Computed values

| Crystal | Symmetry | Functional | Result |
|---|---|---|---|
| ordered HfIrCoGa0.5Al0.5 | P-4m2, tetragonal | PET-OMat-S (machine-learned potential) | conventional cell volume (8 atoms) 120.0 Å³ |
| CdHg2Zn3Se6 | Cm, monoclinic | Stillinger-Weber (force field) | conventional cell volume 605.0 Å³; number of atoms in the cell 24 |
| AcAg | Pm-3m | DFT-r2SCAN | conventional cell volume (2 atoms) 61.80 Å³; volume per atom 30.90 Å³ |
| NbW | Cmmm, orthorhombic | PET-OMAD-S (machine-learned potential) | conventional cell volume 66.02 Å³; number of atoms in the cell 4 |
| HfTiSe3 | Pbcn, orthorhombic | r²SCAN+rVV10 | conventional cell volume (Z = 8) 880.0 Å³; volume per atom 22.00 Å³ |
| Pt2AuCu | P4/mmm, tetragonal | DFT-HSE06 | conventional cell volume (Z = 1) 60.20 Å³ |
| CoNiSi2 | P21/m | DFT-r2SCAN | conventional cell volume 93.68 Å³; number of formula units Z 2 |
| PdNi6Ag2In3 | P3m1, trigonal | PET-OMat-S (machine-learned potential) | conventional cell volume 177.6 Å³; number of atoms in the cell 12 |